Simulation summary

cerium osmium silicide (Ce₃OsSi) (#69)
functional: r²SCAN
unit cell volume: 915.6 Å³
number of atoms in the cell: 40

Ge₂Sn₂SeTe₃ (#12)
functional: GGA-PBEsol
cell volume: 436.3 Å³
number of formula units Z: 2